First-principles data

Q: What does AMSET (r2SCAN's bands fitted to HSE06's, with spin-orbit coupling) give for CaAl2Si2-type BaMg2As2 in #164 (temperature: 300, bands: hse06, carriers: electrons, doping: 19)?
A: The AMSET thermopower at n = 10¹⁹ cm⁻³ and T = 300 K is -311 μV/K, the maximum n-type power factor at room temperature (AMSET) is 34.7 μW/(cm K²) and the peak dimensionless figure of merit for electron carriers at room temperature with an assumed phonon thermal conductivity κph is 0.62.